First-principles data

Fe₂IrPd (#123); MACE-MPA-0 (machine-learned potential) (remark: not the ground state); volume of the conventional unit cell 55.08 Å³; number of atoms in the cell 4